Computed values

| Crystal | Method | Result |
|---|---|---|
| PbZr0.25Ti0.75O3/SrSn0.75Ti0.25O3 on SrTiO3(001) | a dielectric-dependent hybrid + SOC | hole barrier from the first layer into the second 1.658 eV; calculated first layer's gap 2.437 eV; calculated second layer's gap 5.517 eV |
| BaSn₀.₇₅Ti₀.₂₅O₃–SrSnO₃ heterointerface grown on LaInO₃(001) | a dielectric-dependent hybrid + SOC | hole barrier from the first layer into the second 0.260 eV; calculated first layer's gap 4.179 eV; calculated second layer's gap 3.935 eV |
| PbSn0.25Ti0.75O3/AgNbO3 on AgNbO3(001) | a dielectric-dependent hybrid + SOC | hole barrier from the first layer into the second 0.164 eV; calculated first layer's gap 2.561 eV; calculated second layer's gap 2.263 eV |
| GaSb/InP0.6875Sb0.3125 on GaSb(001) | HSE06 + SOC | hole barrier from the first layer into the second 0.421 eV; calculated first layer's gap 0.589 eV |